{"compound": "tetragonal CaFeO2 (calcium iron oxide)", "space_group": "P4/mmm", "method": "DFT (PBE)", "remark": "other calculations of this phase find no net moment", "total magnetic moment per formula unit [μB]": 3.04}
{"compound": "hexagonal ReIrB (rhenium iridium boride)", "space_group": "P63mc", "method": "r2SCAN meta-GGA", "net moment [μB per formula unit]": 0.00}
{"compound": "monoclinic Y4CuTe8 (yttrium copper telluride)", "space_group": "Pc", "method": "r2SCAN+rVV10", "magnetic moment [μB/formula unit]": 0.00}
{"compound": "orthorhombic Cs2HgSnTe4 (cesium mercury tin telluride)", "space_group": "Fddd", "method": "r2SCAN+rVV10", "magnetic moment [μB per formula unit]": 0.00}
{"compound": "D019 Co3Pt", "method": "DFT (PBEsol)", "net moment [μB/formula unit]": 5.54}
{"compound": "ScInS3", "space_group": "Cmc21", "method": "rev-vdW-DF2", "total magnetic moment per formula unit [μB]": 0.00}
{"compound": "rhombohedral Tl2Mn(TeO3)2", "space_group": "R-3m", "method": "r2SCAN meta-GGA", "magnetic moment per formula unit [μB]": 0.00}
{"compound": "theta-TaN", "space_group": "P-6m2", "method": "r2SCAN meta-GGA", "net magnetic moment [μB/formula unit]": 0.00}
{"compound": "Mn4Sn2CN", "space_group": "P-3m1", "method": "WC", "remark": "another spin order may be lower", "net magnetic moment per formula unit [μB]": 7.09}
{"compound": "cubic intermetallic CeOs3", "space_group": "Pm-3m", "method": "DFT (PBE)", "magnetic moment [μB per formula unit]": 0.00}
{"compound": "rhombohedral MgGe3Te4", "space_group": "R3m", "method": "r2SCAN+rVV10", "net moment per formula unit [μB]": 0.00}
{"compound": "tetragonal intermetallic FeAu", "space_group": "P4/mmm", "method": "WC", "magnetic moment [μB/formula unit]": 2.93}
{"compound": "Cu2ZnHfTe4", "space_group": "P-42m", "method": "HSE06 hybrid DFT", "magnetic moment per formula unit [μB]": 0.00}
{"compound": "orthorhombic WReAlSi3 (tungsten rhenium aluminum silicide)", "space_group": "Amm2", "method": "r2SCAN meta-GGA", "total magnetic moment [μB/formula unit]": 0.00}
{"compound": "orthorhombic intermetallic SrPtGa", "space_group": "Pnma", "method": "r2SCAN meta-GGA", "magnetic moment [μB per formula unit]": 0.00}
{"compound": "orthorhombic NiIr2O5 (nickel iridium oxide)", "space_group": "Cmcm", "method": "r2SCAN+U", "remark": "the magnetic order is undecided", "net magnetic moment [μB/formula unit]": 0.00}
{"compound": "tetragonal intermetallic MnFe2Ni3", "space_group": "P4/nmm", "method": "DFT (PBEsol)", "remark": "another spin order may be lower", "total spin moment [μB per formula unit]": 8.36}
{"compound": "hexagonal intermetallic AmPd2Au3", "space_group": "P6/mmm", "method": "r2SCAN meta-GGA", "magnetic moment [μB/formula unit]": 0.00}
{"compound": "TaCrC", "space_group": "P4/nmm", "method": "r2SCAN meta-GGA", "total magnetic moment [μB per formula unit]": 0.00}
{"compound": "V5B6", "space_group": "Cmmm", "method": "r2SCAN meta-GGA", "net moment [μB per formula unit]": 0.00}
{"compound": "orthorhombic intermetallic YCo2", "space_group": "Cmcm", "method": "DFT (PBE)", "total spin moment per formula unit [μB]": 2.22}
{"compound": "Fe3CrN4", "space_group": "P-4m2", "method": "r2SCAN meta-GGA", "total magnetic moment per formula unit [μB]": 1.96}
{"compound": "cubic Ba2EuSbO6", "space_group": "Fm-3m", "method": "HSE06 hybrid DFT", "remark": "in its own antiferromagnetic order", "magnetic moment per formula unit [μB]": 0.00}
{"compound": "rhombohedral KPrTe2 (potassium praseodymium telluride)", "space_group": "R-3m", "method": "PBEsol+U", "remark": "other calculations of this phase find no net moment", "net magnetic moment [μB per formula unit]": 2.01}
{"compound": "cubic GaUF6 (gallium uranium fluoride)", "space_group": "Fm-3m", "method": "r2SCAN+U", "total magnetic moment [μB/formula unit]": 0.00}
{"compound": "monoclinic Ca2NiGe6 (calcium nickel germanide)", "space_group": "C2/m", "method": "r2SCAN meta-GGA", "total spin moment [μB per formula unit]": 0.00}
{"compound": "cubic intermetallic ScAgZn4", "space_group": "F-43m", "method": "r2SCAN meta-GGA", "net moment [μB per formula unit]": 0.00}
{"compound": "orthorhombic Mg2VO3 (magnesium vanadium oxide)", "space_group": "Immm", "method": "LAK", "net moment [μB/formula unit]": 0.00}
{"compound": "orthorhombic K2Cu2(SO4)3", "space_group": "P212121", "method": "r2SCAN+U", "total spin moment [μB/formula unit]": 0.00}
{"compound": "cubic CoAl2O4 (cobalt aluminum oxide)", "space_group": "Fd-3m", "method": "DFT (PBE)", "total spin moment [μB per formula unit]": 0.00}
{"compound": "trigonal Mo2Re2H3 (molybdenum rhenium hydride)", "space_group": "P3m1", "method": "r2SCAN meta-GGA", "magnetic moment [μB per formula unit]": 0.00}
{"compound": "Ce2GdO3", "space_group": "P-3m1", "method": "WC", "remark": "another spin order may be lower", "net magnetic moment [μB/formula unit]": 6.74}